First-principles data

[r2SCAN] Eu₃SbO₆ (space group R3̄): calculated whole band gap of the insulating spin = 3.96 eV
[r²SCAN+U] K2Pu2Cl7 (space group Cmmm): calculated whole band gap of the insulating spin = 5.27 eV
[r²SCAN+rVV10] AgCu₂PdCl₆ (space group R3̄): calculated whole band gap of the insulating spin = 0.53 eV
[r2SCAN] Ag2Co2US6 (space group C2/m): calculated whole band gap of the insulating spin = 1.00 eV